compound, symmetry, theory, result
Nb3VO8, #8, r2SCAN+U, E_hull 54 meV per atom; total DOS at the Fermi energy 0.17 per eV per atom; band value of the electronic specific heat coefficient 4.8 mJ/(mol K²); mass per unit volume 4.76 g/cc
Ca2Ni3P, #166, PBEsol+DMFT, Sommerfeld parameter γ 7.542 mJ/(mol K²)
ordered Mg1.5Zn0.5Ni, #227, DFT-r2SCAN, E_hull 0.0 meV per atom; cohesion energy 2.84 eV atom⁻¹; total DOS at the Fermi energy 0.62 per eV per atom; band value of the electronic specific heat coefficient 4.41 mJ/(mol K²); mass per unit volume 4.58 g/cc
Pb2Ge(SeO3)4, #14, DFT-r2SCAN, entropy of lattice vibrations at 50 K 53 J/(mol K); entropy of lattice vibrations at 100 K 146 J/(mol K); entropy of lattice vibrations at 200 K 312 J/(mol K); entropy of lattice vibrations at 298 K 443 J/(mol K); entropy of lattice vibrations at 600 K 726 J/(mol K); entropy of lattice vibrations at 1000 K 956 J/(mol K)
W3Ru3Ir2, #47, DFT-r2SCAN, E_hull 81 meV per atom; cohesion energy 7.27 eV atom⁻¹; total DOS at the Fermi energy 0.64 per eV per atom; band value of the electronic specific heat coefficient 12.08 mJ/(mol K²); mass per unit volume 17.73 g/cc; formation enthalpy with spin-orbit coupling -0.137 eV atom⁻¹
Ca3ZnGe3, #44, "r2SCAN, harmonic, at constant volume", r2SCAN harmonic phonon heat capacity at 298 K 166.6 J/(mol K)
VCuSi2, #129, "PET-MAD, harmonic, at constant volume, on a structure that the potential relaxed and DFT didn't", "lattice specific heat Cv at 298 K (harmonic phonons, ML potential) 86.4 J/(mol K)"
Sr4N2I, R-3m, r2SCAN+rVV10, E_hull 11 meV per atom; cohesion energy 3.76 eV atom⁻¹; total DOS at the Fermi energy 0.13 per eV per atom; band value of the electronic specific heat coefficient 2.17 mJ/(mol K²); mass per unit volume 4.28 g/cc; formation enthalpy with spin-orbit coupling -1.067 eV atom⁻¹